Calculated properties

A substitutional Cl impurity at the O site in brannerite-type ZnV2O6 (4i site at (0.35, 0, 0.89), under the growth conditions most favorable for the defect) was studied in r2SCAN with HSE06 band edges, where its defect formation energy at the valence band maximum (q = +1) equals -1.22 eV and its defect formation energy at the valence band maximum (q = 0) equals 1.17 eV. Within r2SCAN with HSE06 band edges, an Ag-on-K antisite in monoclinic K2Ag4S3 (C2/m) (4i site at (0.31, 0, 0.16), under the growth conditions most favorable for the defect) is found to have a defect formation energy at the valence band maximum (q = 0) of 1.06 eV. A substitutional O impurity at the P site in monoclinic CuSi2P3 (Cc) (at (0.12, 0.08, 0.37) on Wyckoff site 4a, growth optimized to form this defect) was studied in r2SCAN with HSE06 band edges, where its defect formation energy at the valence band maximum (q = +1) equals 1.54 eV, its defect formation energy at the valence band maximum (q = 0) equals 2.48 eV and its defect formation energy at the valence band maximum (q = -1) equals 3.80 eV. Within r2SCAN+rVV10 with HSE06 band edges, S vacancy in CdS (P63mc) (site 2a at 0 0 0.19, in the growth that favours it most) is found to have a defect formation energy at the valence band maximum (q = +2) of -0.84 eV, a defect formation energy at the valence band maximum (q = +1) of 0.73 eV, a defect formation energy at the valence band maximum (q = 0) of 1.30 eV, a defect formation energy at the valence band maximum (q = -1) of 3.70 eV and a defect formation energy at the valence band maximum (q = -2) of 6.32 eV.